Computed values

Calculations on p-type transport in triclinic C₁₄H₂₄Ag₂F₄O₄S₄ (space group P-1) with HSE06 with spin–orbit coupling yield a highest power factor over relaxation time (300 K) of 5.6 ×10¹⁰ W/(m K² s), a highest power factor over relaxation time (600 K) of 6.9 ×10¹⁰ W/(m K² s) and a highest power factor over relaxation time (900 K) of 7.1 ×10¹⁰ W/(m K² s).